First-principles data

Calculations on cubic K4Zn3SnF12 [Im-3m] with r2SCAN yield a closest Zn–F contact distance of 1.93 Å, a closest Sn–F contact distance of 2.27 Å and a closest K–F contact distance of 2.97 Å.
Calculations on cubic Pd6PtZn [Fm-3m] with r2SCAN yield a nearest-neighbour spacing d(Pd–Pd) of 2.75 Å, a closest Pd–Pt contact distance of 2.75 Å and a closest Pd–Zn contact distance of 2.75 Å.
Calculations on rhombohedral CsK2Pt3P2 [R-3m] with r2SCAN+rVV10 yield a closest Pt–P contact distance of 2.34 Å, a closest K–P contact distance of 3.26 Å and a closest Cs–K contact distance of 3.67 Å.
Calculations on tetragonal Ba3CaPt [P41] with r2SCAN yield a closest Ca–Pt contact distance of 2.84 Å and a closest Ba–Pt contact distance of 3.04 Å.
With r2SCAN, we obtain for monoclinic Y3Pd2Ge4 [C2/m] a closest Pd–Ge contact distance of 2.51 Å and a closest Y–Ge contact distance of 2.91 Å.
Calculations on orthorhombic Sr2AuGa [Amm2] with r2SCAN yield a closest Au–Ga contact distance of 2.65 Å, a closest Sr–Ga contact distance of 3.23 Å and a closest Sr–Au contact distance of 3.24 Å.
With r2SCAN+rVV10, we obtain for GaSe2 [P-1] a closest Ga–Se contact distance of 2.35 Å.
Calculations on BaSrMgSbAs [Cmc21] with r2SCAN+rVV10 yield a closest Mg–As contact distance of 2.70 Å, a closest Mg–Sb contact distance of 2.96 Å, a closest Sr–As contact distance of 3.12 Å and a closest Ba–As contact distance of 3.22 Å.